Computed values

| formula | space group | theory | result |
|---|---|---|---|
| In4AuSb5 | I-4 | PET-MAD-S 1.6 (machine-learned potential) | volume of the unit cell 671.9 Å³; number of formula units Z 2 |
| Sr2HgGe | I4/mmm | MS-B86bl | volume of the unit cell (8 atoms) 244.5 Å³ |
| CaPdZn6 | P4/mmm | DFT-HSE06 | volume of the unit cell 150.7 Å³; number of formula units Z 1 |
| AgGaP2S6 | C2 | PET-OMat-S+D3(BJ) (machine-learned potential) | volume of the unit cell (20 atoms) 404.6 Å³ |
| MgCd2ZnS4 | P3m1 | PET-OMAD-S (machine-learned potential) | volume of the unit cell 182.1 Å³; number of formula units Z 1 |
| BaCaPb2O6 | P4/mmm | MACE-MPA-0 (machine-learned potential) | volume of the unit cell 158.2 Å³; number of formula units Z 1 |
| Rb2UNbO6 | Fm-3m | r²SCAN+U | volume of the unit cell 587.6 Å³; number of formula units Z 4 |
| RbTlO2 | R-3m | DFT-r2SCAN | volume of the unit cell (hexagonal axes, Z = 3) 202.5 Å³; volume per atom 16.88 Å³ |
| SnHg6S3Te4 | Cm | DFT-PBEsol | volume of the unit cell 788.9 Å³; number of atoms in the cell 28 |
| K2LaScNb4O12 | I4/mmm | SevenNet-0 (machine-learned potential) | volume of the unit cell (40 atoms) 532.9 Å³; volume per atom 13.32 Å³ |
| HfNiZn11 | C2/m | DFT-r2SCAN | volume of the unit cell (26 atoms) 366.3 Å³ |
| Fe2Co7Ni3 | Cm | EAM (force field) | volume of the unit cell 267.1 Å³; number of atoms in the cell 24 |
| Ga3AlN2Sb2 | Cmm2 | DFT-r2SCAN | volume of the unit cell 296.8 Å³; number of atoms in the cell 16 |
| SnHg3S4 | Amm2 | DFT-PBEsol | volume of the unit cell 433.8 Å³; number of atoms in the cell 16; volume per atom 27.11 Å³ |
| AgI | P-6m2 | r²SCAN+rVV10 | volume of the unit cell 57.72 Å³; number of atoms in the cell 2; volume per atom 28.86 Å³ |
| cubic ZnTe | - | AFQMC | volume of the unit cell (Z = 4) 225.6 Å³ |
| Zr5Se8Te2 | P3m1 | rev-vdW-DF2 | volume of the unit cell 390.9 Å³; number of atoms in the cell 15 |
| MgLaNi2Ga2 | C2/m | PET-OMat-S (machine-learned potential) | volume of the unit cell (12 atoms) 219.4 Å³; volume per atom 18.29 Å³ |
| La2MgNi9 | R3m | DFT-r2SCAN | volume of the unit cell (hexagonal axes, 36 atoms) 514.4 Å³; volume per atom 14.29 Å³ |
| Sc6In4GaSn | I4/mmm | DFT-PBEsol | volume of the unit cell (24 atoms) 504.8 Å³ |
| LaCo4Zn | P-6m2 | DFT-PBEsol | volume of the unit cell (6 atoms) 85.58 Å³ |
| CuPtO3 | R-3 | CHGNet 0.3.0 (machine-learned potential) | volume of the unit cell (hexagonal axes) 330.8 Å³; number of formula units Z 6 |
| anatase TiO2 | I41/amd | DFT-r2SCAN | volume of the unit cell (12 atoms) 136.8 Å³ |
| Ti2MoSb | P4/mmm | DFT-PBEsol | volume of the unit cell (Z = 1) 67.21 Å³ |